Computed values

crystal & space group & method & ΔE relative to the Immm configuration [meV per atom] \\
\hline
SrCa$_2$Te$_3$ & C2/c & HSE06 hybrid DFT & -0.334 \\